Calculations on trigonal ZrMoN2 [P-3m1] with PBEsol yield a unit-cell volume of 43.29 Å³ and a number of formula units Z of 1.